Calculated properties

Al3CuP2Se2 (P-4m2, tetragonal) by vdW-DF-cx -> cell volume V (Z = 1) 172.2 Å³